Calculated properties

1. K4OI2 [#139]: r2SCAN+rVV10 crystal density 3.01 g/cm³, E_hull (compound itself excluded from the hull) -9 meV atom⁻¹, cohesive energy 2.88 eV/atom
2. annealed B-doped Si (B content 10^19.1 cm⁻³, growth temperature 700 °C, hydrogen pressure during growth 10^−2.5 bar, annealing temperature 400 °C): VASP (PBEsol with hybrid band edges) log10 of the hole concentration in cm⁻³ 19.10, log10 of the solubility limit in cm⁻³ 18.76, thermodynamic supersaturation 0.129 eV
3. Ta2CdBi2O9 [#139]: r2SCAN, averaged at 300 K mean hole effective mass mh* 2.73 mₑ
4. HgSb2S4 [C2/m]: r2SCAN meta-GGA cell volume per atom 26.4 Å3/atom
5. manganese selenite (MnSeO3) [#62]: r2SCAN+rVV10 site magnetic moment (max.) 4.19 μB, magnetization 0.00 T, min(E_non-FM) − EFM -29 meV per magnetic atom; vs lab value: ordered moment 4.64 μB (perovskite, for Mn, 2.6 K, neutron powder diffraction)
6. AlBAs2 [P3m1]: HSEsol calculated bandgap 0.83 eV
7. VKS2 [#33]: r2SCAN meta-GGA net magnetization 0.50 μB per atom
8. hexagonal close-packed strontium: DFT (PBE) N(E) within ~0.2 eV of EF 1.380 states/eV per atom, avg. Fermi velocity vF 2.695 10⁵ m/s
9. VMgNaO4 [#63]: r2SCAN meta-GGA crystal density 3.25 g/cm³, E_hull (compound itself excluded from the hull) 6 meV atom⁻¹, cohesive energy 5.35 eV/atom
10. BaPtB2O6 [#148]: r2SCAN+rVV10 net magnetization 0.00 μB per atom
11. NiIrSi2 [Pmn21]: PET-OMat-S (machine-learned potential) lowest zone-center optical phonon frequency (negative if imaginary) 94.64 1/cm
12. Be4MoTi [#216]: DFT (PBEsol) lowest optical phonon frequency at Γ 243 1/cm, highest zone-centre vibrational wavenumber excluding the longitudinal-optical (LO) shift 722 1/cm, rms vibrational wavenumber 422 1/cm
13. trirutile Fe2LiF6 [#102]: r2SCAN+U crystal density 3.82 g/cm³, E_hull (compound itself excluded from the hull) -9 meV atom⁻¹
14. LiTlPdF6 [P-31c]: r2SCAN meta-GGA crystal density 6.20 g/cm³, E_hull (compound itself excluded from the hull) 42 meV atom⁻¹, cohesive energy 3.50 eV/atom
15. ordered KI0.25Cl0.75 [#221]: DFT (PBEsol) K0 16 GPa
16. ThH2Br2 [R-3m]: optB86b-vdW cell volume per atom 19.4 Å3/atom
17. HfSSe, sheet, parallel-stacked bilayer, S on top of Se: PET-MAD-S 1.6+D3(BJ) (machine-learned potential) interlayer binding energy Eb of the two sheets 0.230 J m-2
18. Tl3AsS3 [R3m]: G0W0 with spin-orbit coupling calculated bandgap 1.76 eV
19. PdY2Ge3 [#191]: r2SCAN meta-GGA formation energy from the elements -0.88 eV/atom
20. BeLi2SbH [#160]: HSE06 hybrid DFT net magnetization 0.00 μB per atom
21. quartz-type germanium dioxide(0001), 5.6 Å thick layer: DFT-LDA surface electron affinity 6.19 eV
22. MoW2RuC4 [#25], in the TaW2MoC4 lattice: DFT (PBEsol) mean distance to the closest neighbouring atom 2.192 angstrom, mean bond length between the Ru site and its 6 nearest neighbours 2.217 angstrom
23. lithium tetrabromogallate (LiGaBr4) [#65], in the LiAlBr4 lattice: DFT-LDA (remark: doubtful) electron effective mass m* 0.26 mₑ
24. BaLaH5 [I41md]: r2SCAN meta-GGA cell volume per atom 14.5 Å3/atom